CuGaSi₂As₄ [I-4] / HSE06 / signed distance to the hull of all other phases (positive above) -17 meV per atom
Nb₂Br₇F₃ [C2] / r²SCAN+rVV10 / signed distance to the hull of all other phases (positive above) 12 meV per atom